Calculated properties

## trigonal ThSnI$_6$ (P$\bar{3}$1c)
r²SCAN+rVV10 results
Th-projected mean phonon frequency: 91 cm^-1
Sn-projected mean phonon frequency: 76 cm^-1
I-projected mean phonon frequency: 68 cm^-1

## cubic Y$_2$Ni$_6$B (Fm$\bar{3}$m)
r²SCAN results
real permittivity ε′ at 633 nm: 2.2
optical dielectric constant (imaginary part, 633 nm): 24

## PbGa2PaBr8 (P2/m)
r²SCAN+rVV10 results
E$_f$: -1.09 eV per atom

## triclinic Pd$_4$Pt$_7$In (P$\bar{1}$)
r²SCAN results
nearest-neighbour spacing d(Pt–Pt): 2.75 Å
nearest-neighbour spacing d(Pd–Pd): 2.77 Å
minimum palladium–platinum bond distance d$_{min}$: 2.77 Å
minimum palladium–indium bond distance d$_{min}$: 2.78 Å

## α-ThSi2-type LaSi$_2$
r²SCAN results
ρλ product along the least favorable axis: 17.1 ×10⁻¹⁶ Ω m²

## triclinic C$_9$H$_8$BrNO$_2$ (P$\bar{1}$), at 2 GPa
r²SCAN+D3(BJ) results
remark: doubtful: the cell isn't fully relaxed
calculated E$_g$: 1.80 eV

## monoclinic Rb$_2$Li$_2$CeTe$_4$ (C2/m)
r²SCAN+rVV10 results
average volume of rubidium atoms by Bader partitioning: 30.1 Å^3
average volume of lithium atoms by Bader partitioning: 3.9 Å^3
average volume of cerium atoms by Bader partitioning: 21.4 Å^3
average volume of tellurium atoms by Bader partitioning: 53.0 Å^3

## Pnma CaMnO3(010) on Pna21 ZnGeN2(010)
r²SCAN+rVV10 results
work of separation: 2.93 J/m^2
shortest nearest-neighbor distance across the interface: 1.86 Å
dipole potential step across the interface: 0.850 eV

## monoclinic YP$_5$ (P2$_1$/m), V$_{\mathrm{P}}$, 4f site at (0.29, 0.53, 0.4)
r²SCAN with HSE06 band edges results
(+1/0) charge transition level above the VBM: 0.67 eV
(+1/0) charge transition level below the CBM: 0.04 eV

## tetragonal MgZrZn$_2$ (P4/mmm)
PBEsol results
wavenumber of the lowest-lying optical phonon at the Brillouin zone centre (negative if imaginary): 129.1 cm^-1

## monoclinic CdClI (P2$_1$/m), two-dimensional (2D) nanosheet, 1-layer slab
HSE06+BSE results
binding energy of the first direct exciton: 1.295 eV
energy of the first bright exciton: 2.768 eV

## tetragonal TaCoNi$_2$ (I$\bar{4}$m2)
PBEsol results
mean density of states in a window of roughly ±0.2 eV centred on E$_F$: 0.942 states/eV per atom
mean Fermi velocity ⟨v$_F$⟩: 2.125 10⁵ m/s
isotropic shear modulus μ (Hill approximation): 105.3 GPa
E$_{VRH}$: 277.4 GPa
elastic constant C$_{11}$: 336.0 GPa
elastic constant C$_{12}$: 215.4 GPa